Calculated properties

Crystal  Space group  Functional  Result
trigonal Zn₂Ga₃  P3̄m1, No. 164  r²SCAN  average net Bader charge per Zn atom -0.03 e; average net Bader charge per Ga atom 0.02 e
monoclinic Ca₂GdMoO₆  P2₁/c, No. 14  r2SCAN+U  average net Bader charge per Ca atom 1.59 e; average net Bader charge per Gd atom 2.12 e; average net Bader charge per Mo atom 2.67 e; average net Bader charge per O atom -1.33 e
monoclinic Ba₈Ru₃N₈  C2/m, No. 12  r²SCAN  average net Bader charge per Ba atom 1.31 e; average net Bader charge per Ru atom 0.36 e; average net Bader charge per N atom -1.44 e
triclinic BaAg₂SiSe₃S  P1, No. 1  r2SCAN+rVV10  average net Bader charge per Ag atom 0.32 e; average net Bader charge per Ba atom 1.50 e; average net Bader charge per Si atom 2.36 e; average net Bader charge per Se atom -1.08 e; average net Bader charge per S atom -1.25 e
La2AuGa10  I4/mmm  r²SCAN  average net Bader charge per La atom 1.50 e; average net Bader charge per Au atom -1.14 e; average net Bader charge per Ga atom -0.19 e
tetragonal LiV₄Ru₅  P4/mmm, No. 123  r²SCAN  average net Bader charge per Li atom 0.82 e; average net Bader charge per V atom 1.13 e; average net Bader charge per Ru atom -1.07 e
CaYPd6  P-6m2  r²SCAN  average net Bader charge per Ca atom 1.34 e; average net Bader charge per Y atom 1.74 e; average net Bader charge per Pd atom -0.51 e
rhombohedral nickel bromide  R3̄m, No. 166  r2SCAN+U+rVV10  average net Bader charge per Ni atom 1.01 e; average net Bader charge per Br atom -0.50 e
monoclinic Pd₂N₂F₃  C2/m, No. 12  r2SCAN+rVV10  average net Bader charge per Pd atom 1.02 e; average net Bader charge per N atom -0.06 e; average net Bader charge per F atom -0.64 e
orthorhombic KLiPaTe₃  Cmcm, No. 63  r2SCAN+rVV10  average net Bader charge per K atom 0.82 e; average net Bader charge per Li atom 0.86 e; average net Bader charge per Pa atom 1.91 e; average net Bader charge per Te atom -1.20 e
monoclinic Ag₂RhF₈  C2/m, No. 12  r²SCAN  average net Bader charge per Ag atom 1.28 e; average net Bader charge per Rh atom 2.08 e; average net Bader charge per F atom -0.58 e
orthorhombic MoRh₂Pt  Ama2, No. 40  r²SCAN  average net Bader charge per Mo atom 1.12 e; average net Bader charge per Rh atom -0.25 e; average net Bader charge per Pt atom -0.61 e
triclinic C₄H₈Cl₃MoO₂  P1̄, No. 2  r2SCAN+rVV10  average net Bader charge per Mo atom 2.27 e; average net Bader charge per H atom 0.06 e; average net Bader charge per C atom 0.19 e; average net Bader charge per O atom -0.91 e; average net Bader charge per Cl atom -0.55 e
tetragonal ordered Sr₀.₅Ca₀.₅Au  P4/mmm, No. 123  r²SCAN  average net Bader charge per Sr atom 1.34 e; average net Bader charge per Ca atom 1.39 e; average net Bader charge per Au atom -1.37 e
orthorhombic YAgAu  Cmcm, No. 63  r²SCAN  average net Bader charge per Y atom 1.75 e; average net Bader charge per Ag atom -0.55 e; average net Bader charge per Au atom -1.20 e
YRhPtAu  Pmmm  r²SCAN  average net Bader charge per Y atom 1.76 e; average net Bader charge per Rh atom -0.42 e; average net Bader charge per Pt atom -0.78 e; average net Bader charge per Au atom -0.56 e
monoclinic Y₂ScIn₃Se₆  C2/m, No. 12  r2SCAN+rVV10  average net Bader charge per Y atom 1.93 e; average net Bader charge per Sc atom 1.79 e; average net Bader charge per In atom 0.65 e; average net Bader charge per Se atom -1.27 e
tetragonal WNi₁₄Ga  P4/mmm, No. 123  r²SCAN  average net Bader charge per W atom 0.79 e; average net Bader charge per Ni atom -0.09 e; average net Bader charge per Ga atom 0.51 e
orthorhombic Y(TeO₃)Br  Pnma, No. 62  r²SCAN  average net Bader charge per Y atom 2.28 e; average net Bader charge per Te atom 2.37 e; average net Bader charge per Br atom -0.74 e; average net Bader charge per O atom -1.30 e
rhombohedral MgSn(SO₄)₃  R3c, No. 161  r²SCAN  average net Bader charge per Mg atom 1.81 e; average net Bader charge per Sn atom 2.80 e; average net Bader charge per S atom 4.15 e; average net Bader charge per O atom -1.42 e
triclinic MgVP₂O₇  P1̄, No. 2  r2SCAN+U  average net Bader charge per Mg atom 1.79 e; average net Bader charge per V atom 1.59 e; average net Bader charge per P atom 3.88 e; average net Bader charge per O atom -1.59 e
monoclinic Ba₃PdAl₁₀O₂₀  C2/m, No. 12  r²SCAN  average net Bader charge per Ba atom 1.64 e; average net Bader charge per Pd atom 1.50 e; average net Bader charge per Al atom 2.57 e; average net Bader charge per O atom -1.60 e
RhIrBr6  C2  r2SCAN+rVV10  average net Bader charge per Rh atom 0.70 e; average net Bader charge per Ir atom 0.69 e; average net Bader charge per Br atom -0.23 e
monoclinic Mn₆O₇F₅  C2, No. 5  r2SCAN+U  average net Bader charge per Mn atom 1.94 e; average net Bader charge per O atom -1.12 e; average net Bader charge per F atom -0.75 e